When EuKGeS4 (P2_1) is calculated with PBE, the theoretical band gap is 0.00 eV. Measurements on it find a band gap of 1.71 eV (monoclinic).
We ran PBE0 on ordered InP0.75As0.25 (P-43m) (on the lattice of In4P3Sb) and found that its theoretical band gap is 1.33 eV.
When TlKF4 (I4_1/amd) is calculated with HSE06, the theoretical band gap is 3.52 eV.
We ran HSE06 on kieserite-type MgSeO4·H2O and found that its theoretical band gap is 5.88 eV.